DFT results

crystal & space group & system & method & median mean free path of heat-carrying phonons [nm] & median speed of heat-carrying phonons [km s⁻¹] & median lifetime of heat-carrying phonons [ps] \\
\hline
monoclinic BaCr(AsO$_4$)$_2$ & C2/m & at 300 K & r2SCAN+U & 3.6 & 2.5 & 1.5 \\
orthorhombic BaMnF$_5$ & P2$_1$2$_1$2$_1$ & at 300 K & r2SCAN+U & 6.3 & 1.9 & 3.0 \\
hexagonal LiBaP & P6$_3$/mmc & at 600 K & r2SCAN+rVV10 & 24 & 2.5 & 8.2 \\
orthorhombic cobalt phosphosulfide (CoPS) & Pbca & at 600 K & r²SCAN & 31 & 4.3 & 7.9 \\
tetragonal SrCa$_2$F$_6$ & I4/mmm & at 600 K & r²SCAN & 5.5 & 3.1 & 1.9 \\
tetragonal SrGaAlS$_4$ & P4/nbm & at 300 K & r²SCAN & 17 & 2.6 & 5.9 \\
orthorhombic thorium diselenide (ThSe$_2$) & Pnma & at 600 K & r2SCAN+rVV10 & 6.9 & 1.8 & 3.9 \\
trigonal Mg$_2$GeI$_6$ & P$\bar{3}$1m & at 300 K & r2SCAN+rVV10 & 22 & 1.6 & 11 \\
CuAl2-type Ta$_2$Ni & - & at 300 K & r²SCAN & 53 & 2.3 & 26 \\
tetragonal Mg$_2$FeF$_6$ & P4$_2$/mnm & at 600 K & r2SCAN+U & 8.4 & 3.2 & 2.3 \\
Heusler Co$_2$MnGe & - & at 600 K & r²SCAN & 12 & 2.8 & 4.2 \\
Li2MnSiO4 & Pc & at 300 K & r2SCAN+U & 56 & 3.4 & 14 \\